monoclinic ordered Ga₀.₅Al₀.₅N (Cm, #8) was studied in PBE, where its volume of the conventional unit cell (24 atoms) equals 268.7 Å³ and its volume per atom equals 11.20 Å³.
monoclinic As1 Cu1 F6 (C2/m, #12) was studied in r²SCAN, where its unit-cell volume (Z = 2) equals 219.2 Å³.
monoclinic Bi1 In2 S2 Sb1 (Cm, #8) was studied in HSE06+D3(BJ), where its cell volume (12 atoms) equals 328.4 Å³.
CaTiSe2 (R-3m) was studied in r²SCAN, where its cell volume V (hexagonal axes, 12 atoms) equals 269.4 Å³.
Within LDA, tetragonal Fe1 P2 (I4/mcm, #140) is found to have a unit-cell volume of 137.0 Å³ and a number of atoms in the cell of 12.
Ag3Cu3Sn2 (Amm2) was studied in SevenNet-0 (machine-learned potential), where its unit-cell volume (Z = 4) equals 543.6 Å³ and its volume per atom equals 16.99 Å³.
TmSc3O6 (Pnma) was studied in r²SCAN, where its conventional cell volume (Z = 8) equals 952.0 Å³.
orthorhombic O2 Sr1 Zn1 (Pnma, #62) was studied in r2SCAN+D3(BJ)-ATM, where its unit cell volume (Z = 4) equals 217.8 Å³.
trigonal As4 Ge1 S7 (P3̄m1, #164) was studied in rev-vdW-DF2, where its volume of the conventional unit cell equals 242.3 Å³ and its number of formula units Z equals 1.
L12 Ni3Ge (Pm-3m) was studied in r2SCAN+rVV10, where its volume of the unit cell (4 atoms) equals 43.77 Å³.
tetragonal As4 Be1 Ge2 Zn1 (I4̄, #82) was studied in vdW-DF3-opt2, where its volume of the conventional unit cell equals 343.0 Å³ and its number of formula units Z equals 2.
tetragonal C1 Ge2 Th1 Ti2 (P4/mmm, #123) was studied in r²SCAN, where its cell volume equals 102.2 Å³ and its number of atoms in the cell equals 6.
Within r²SCAN, BaCuZn (P63/mmc) is found to have a unit cell volume of 158.1 Å³ and a number of atoms in the cell of 6.
Within PBEsol, monoclinic ordered Al₁.₅In₀.₅S₂Se (Cm, #8) is found to have a unit cell volume (20 atoms) of 509.5 Å³.
Within PET-OMat-S (machine-learned potential), trigonal In1 N2 Sc1 (P3m1, #156) is found to have a unit cell volume of 147.3 Å³ and a number of formula units Z of 3.
Within r2SCANh, Na2CuAs (Cmcm) is found to have a conventional cell volume (16 atoms) of 331.6 Å³ and a volume per atom of 20.72 Å³.
Within r²SCAN, NbMo5 (C2/m) is found to have a cell volume V (Z = 2) of 191.6 Å³.
cubic GeS (Fm3̄m, #225) was studied in r²SCAN, where its unit cell volume (Z = 4) equals 156.5 Å³ and its volume per atom equals 19.56 Å³.
Within PBEsol, tetragonal Ge4 N8 Pb1 Si1 (I4̄, #82) is found to have a cell volume V (28 atoms) of 335.0 Å³.
Ru (Fm-3m) was studied in MS2, where its conventional cell volume (4 atoms) equals 53.66 Å³.
Within r²SCAN, BiTaO4 (I41/a) is found to have a unit cell volume (24 atoms) of 320.9 Å³ and a volume per atom of 13.37 Å³.
Within MS1, hexagonal Al1 Ga1 Sc1 (P6̄m2, #187) is found to have a unit cell volume of 54.07 Å³ and a number of atoms in the cell of 3.
Within r2SCAN+rVV10, orthorhombic Ag3 Cl8 Ir1 (C222, #21) is found to have a volume of the conventional unit cell (Z = 2) of 572.6 Å³ and a volume per atom of 23.86 Å³.
orthorhombic Ag1 Al1 Te2 (Pmn2₁, #31) was studied in SevenNet-0 (machine-learned potential), where its cell volume V equals 254.9 Å³ and its number of atoms in the cell equals 8.